We ran r²SCAN on BaCuAlSi2 (space group No. 119) and found that its formation energy per atom is -0.32 eV/atom.
We ran r²SCAN on SrCu2O3 (space group No. 65) and found that its formation energy per atom is -1.54 eV/atom.
We ran revTPSS on HfZr3C2 (space group P-3m1) (remark: doubtful: it includes the strain energy of another functional's geometry) and found that its formation energy per atom is -0.73 eV/atom.
When Ti4CO3 (space group No. 221) is calculated with r²SCAN, the formation energy per atom is -2.21 eV/atom.
We ran r²SCAN on AgInGe2O6 (space group No. 146) and found that its formation energy per atom is -1.39 eV/atom.
We ran PBEsol+D3(BJ) on BaSr3Ge2As4 (space group No. 4) and found that its formation energy per atom is -0.91 eV/atom.
When CuTe2I (space group P21/c) is calculated with r²SCAN+rVV10, the formation energy per atom is -0.14 eV/atom.
We ran r²SCAN on TiV2W4Hg (space group No. 129) and found that its formation energy per atom is -0.06 eV/atom.
We ran SevenNet-0 (machine-learned potential) on Ba2CaNbO6 (space group No. 12) and found that its formation energy per atom is -2.73 eV/atom.
When Cs3Ba2US6 (space group No. 12) is calculated with r²SCAN+rVV10, the formation energy per atom is -1.93 eV/atom.
When YScO3 (yttrium scandate) (space group No. 73) is calculated with r²SCAN, the formation energy per atom is -3.83 eV/atom.
When PtCu2Zn (space group No. 123) is calculated with r²SCAN, the formation energy per atom is -0.33 eV/atom.